rhombohedral TiNb3O6(11-20)/tetragonal CuInS2(101) interface, lattice match 2 by r²SCAN+rVV10 -> work of separation W_sep 0.683 J/m2, shortest interfacial contact distance 2.22 Å, interface dipole potential step ΔV -0.516 eV
P4/nmm SrHCl(001) on R3m MoS2(0001) by r²SCAN+rVV10 -> work of separation W_sep 0.24 J/m2, shortest interfacial contact distance 3.44 Å, interface dipole potential step ΔV -0.07 eV
orthorhombic SrGa2Te4(010)/hexagonal InGaO3(10-10) interface by r²SCAN+rVV10 -> work of separation W_sep 0.57 J/m2, shortest interfacial contact distance 2.51 Å, interface dipole potential step ΔV -0.42 eV
Pnma Li3PO4(100) on Pnma Mg2SiO4(100) by r²SCAN+rVV10 -> work of separation W_sep 1.50 J/m2, shortest interfacial contact distance 1.85 Å, interface dipole potential step ΔV -0.257 eV
F-43m GaP(110) on P-4m2 InGaP2(112) [zincblende (110)] by r²SCAN+rVV10 -> work of separation W_sep 1.93 J/m2, shortest interfacial contact distance 2.36 Å, interface dipole potential step ΔV 0.108 eV
TiN(001) on rock salt-type SrO(001) by r²SCAN+rVV10 (remark: this method failed a lab check: a work of adhesion's change between two substrates) -> work of separation W_sep 0.760 J/m2, work of adhesion W_ad (at most 2γ_metal) 0.756 J/m2, contact angle 125 °
C2/m Ni3Sn4(001) on P-4m2 InGaSb2(001) [zincblende (100)] by r²SCAN+rVV10 (remark: this method failed a lab check: work of separation) -> work of separation W_sep 1.20 J/m2
Fm-3m Co2MnSi(110) on R-3m PtCoO2(01-12) by r²SCAN+rVV10 -> work of separation W_sep 2.77 J/m2, shortest interfacial contact distance 1.81 Å, contact potential difference -0.340 eV